Simulation summary

compound & space group & system & functional & remark & result \\
\hline
orthorhombic Hf$_3$MoZn$_2$ & Cmmm & - & DFT-r2SCAN & - & volume-normalised absorption cross-section of a small spherical particle in water over 400–700 nm 11 μm²/μm³; volume-normalised absorption cross-section of a small spherical particle in water over 700–1350 nm 5.5 μm²/μm³ \\
La2Ag3GaAl4 & P-4m2 & Pb substituting for Ga, 1 in 4 & OFR2 & doubtful: it includes the strain energy of another functional's geometry & substitutional energy 0.59 eV \\
monoclinic Rb$_2$PuO$_2$Br$_4$ & C2/m & - & DFT-HSE06 & - & theoretical smallest valence-to-conduction band separation at the same k-point 2.27 eV \\
orthorhombic KGaSb$_4$ & Pnma & - & r2SCAN+rVV10 & - & shear elastic modulus 19 GPa; Young's modulus 45 GPa \\
tetragonal RhSnRuO$_6$ & P4$_2$nm & - & DFT-r2SCAN & - & Rh atomic magnetic moment μ(Rh) -0.27 Bohr magnetons; Ru atomic magnetic moment μ(Ru) 0.88 Bohr magnetons \\
tetragonal Ba$_2$RuZnN & P4/mmm & - & r2SCAN+rVV10 & - & reflectivity for light of wavelength 450 nm 48 %; reflectivity for light of wavelength 550 nm 58 %; reflectivity for light of wavelength 633 nm 59 %; reflectivity for light of wavelength 650 nm 60 % \\
SrHOI & P63mc & - & r2SCAN+D4 & - & lowest q = 0 optical phonon frequency ν$_{opt}$ (minus sign if imaginary) 30.30 cm⁻¹; ε$_∞$ (isotropic average) 3.276; long-wavelength index of refraction (isotropic average) 1.810; birefringence n$_∥$ − n$_⊥$ relative to the optic axis -0.005 \\
hexagonal iron & P6$_3$/mmc & - & DFT-r2SCAN & - & maximum ρλ over the transport axes 9.77 ×10⁻¹⁶ Ω m²; spin polarization of the current 71 % \\
tetragonal V$_2$Co$_2$GaSb & I$\bar{4}$2d & - & r2SCAN shifted to the HSE06 gap & - & theoretical onset–gap separation (E$_{onset}$ − E$_{gap}$) 0.39 eV; threshold energy for direct absorption of 10 per micrometer 2.00 eV; direct optical absorption coefficient α at λ = 589 nm 34 per μm; photovoltaic efficiency limit of a 0.5 μm film from direct optical transitions 21.0 % \\
orthorhombic SrSbS$_3$ & Pnma & - & DFT-r2SCAN & - & L* 59; a* value 5; CIELAB yellow-blue coordinate b* 0.00; CIELAB chroma C* 5 \\
CsLiZnSe2 & I-4m2 & - & MACE-MPA-0+D3(BJ) (machine-learned potential) & - & mean atomic volume 25.5 Å3/atom \\
Ba2SrNb2As4 & Pmn21 & - & DFT-r2SCAN & - & mean atomic volume 28.8 Å3/atom \\
monoclinic TlNiNpSe$_3$ & P2$_1$/m & - & r2SCAN+rVV10 & - & thallium 6s density of states at the Fermi energy per eV per thallium atom 0.007; thallium 6p density of states at the Fermi energy per eV per thallium atom 0.024; nickel 3d density of states at the Fermi energy per eV per nickel atom 0.55; neptunium 6d density of states at the Fermi energy per eV per neptunium atom 0.069; neptunium 5f density of states at the Fermi energy per eV per neptunium atom 0.72; selenium 4p density of states at the Fermi energy per eV per selenium atom 0.14 \\
triclinic Mg$_2$In$_3$Ga$_2$ & P$\bar{1}$ & - & DFT-r2SCAN & - & volume-normalised absorption cross-section of a small spherical particle in water over 400–700 nm 6.9 μm²/μm³; volume-normalised absorption cross-section of a small spherical particle in water over 700–1350 nm 2.3 μm²/μm³ \\
tetragonal Ba$_2$Pd$_3$AgGa$_4$ & P$\bar{4}$m2 & - & DFT-r2SCAN & - & barium 5d density of states at the Fermi energy per eV per barium atom 0.59; palladium 4d density of states at the Fermi energy per eV per palladium atom 0.22; silver 4d density of states at the Fermi energy per eV per silver atom 0.068; gallium 4s density of states at the Fermi energy per eV per gallium atom 0.059; gallium 4p density of states at the Fermi energy per eV per gallium atom 0.71 \\
orthorhombic GaAl$_3$P$_2$Sb$_2$ & Amm2 & ε_[001] = -3%, uniaxial & MN15-L & - & theoretical smallest direct gap 0.904 eV \\